First-principles data

Within DFT-r2SCAN, Ti4N5 in #12 is found to have a volume of the unit cell of 185.9 Å³ and a number of formula units Z of 2.
AlB7P6As2 in P3m1 was studied in DFT-PBEsol, where its cell volume (Z = 1) equals 204.7 Å³.
Within BLYP, NbZrO4 in P-4m2 is found to have a volume of the unit cell (Z = 1) of 69.89 Å³.
Within DFT-PBE, FeCu in I41/amd is found to have a unit cell volume of 94.55 Å³ and a number of formula units Z of 4.
Within PET-OMAD-S (machine-learned potential), Sc3Sn5 in P-62m is found to have a conventional cell volume of 185.6 Å³ and a number of atoms in the cell of 8.
Ti6Zn7 in R-3m was studied in DFT-PBEsol, where its unit cell volume (hexagonal axes, 39 atoms) equals 575.7 Å³ and its volume per atom equals 14.76 Å³.
Ta2Ga5Co in #21 was studied in MACE-MPA-0 (machine-learned potential), where its unit cell volume (Z = 2) equals 242.1 Å³.
2H-tungsten diselenide in #194 was studied in optB88-vdW, where its unit-cell volume equals 127.1 Å³ and its number of atoms in the cell equals 6.
Within PET-OMAD-S (machine-learned potential), In4Cd3 in #166 (remark: doubtful: it relaxed to a cell whose proportions differ from the given one's by over 8%) is found to have a unit cell volume (hexagonal axes) of 504.8 Å³ and a number of formula units Z of 3.
Within DFT-PBEsol, BaAl2ZrO6 in #155 is found to have a cell volume (hexagonal axes) of 322.3 Å³, a number of formula units Z of 3 and a volume per atom of 10.74 Å³.
Within DFT-PBEsol, Ba3PbO4 in #65 is found to have a unit-cell volume of 316.6 Å³ and a number of atoms in the cell of 16.
TiNb in #59 was studied in MACE-MPA-0 (machine-learned potential), where its volume of the unit cell equals 70.77 Å³ and its number of atoms in the cell equals 4.
ordered In0.5Al0.25Ga0.25P0.5Sb0.5 in #6 was studied in DFT-HSE06, where its unit cell volume equals 217.1 Å³ and its number of atoms in the cell equals 8.
Within MACE-MPA-0 (machine-learned potential), Co2NiSi6 in #139 is found to have a cell volume V of 235.5 Å³ and a number of atoms in the cell of 18.
Within DFT-r2SCAN, wolframite-type indium vanadate in #13 is found to have a volume of the unit cell of 131.8 Å³ and a number of atoms in the cell of 12.
Within PBE+D3(BJ), NbWS2Se2 in #187 is found to have a unit cell volume of 114.9 Å³ and a number of formula units Z of 1.
CaPdBN in #129 was studied in DFT-PBEsol, where its conventional cell volume equals 105.6 Å³ and its number of atoms in the cell equals 8.
Within r2SCAN+rVV10, LuBiO2Cl2 in P4mm is found to have a unit cell volume (6 atoms) of 102.5 Å³ and a volume per atom of 17.08 Å³.
Fe7Al in Im-3m was studied in DFT-PBE, where its conventional cell volume (16 atoms) equals 188.3 Å³ and its volume per atom equals 11.77 Å³.
GaAl2As2Sb in I-4m2 was studied in DFT-r2SCAN, where its conventional cell volume (Z = 2) equals 299.6 Å³.
ordered InSe0.5S0.5 in #31 was studied in DFT-r2SCAN, where its cell volume equals 210.7 Å³ and its number of atoms in the cell equals 8.
Within DFT-r2SCAN, 3R-calcium disilicide in #166 is found to have a cell volume V (hexagonal axes) of 201.7 Å³ and a number of atoms in the cell of 9.
Within MACE-MPA-0 (machine-learned potential), In2Sc3N5 in #160 is found to have a conventional cell volume (hexagonal axes) of 457.7 Å³ and a number of formula units Z of 3.
Within DFT-r2SCAN, TaNb3P4 in #8 is found to have a cell volume of 246.4 Å³ and a number of formula units Z of 2.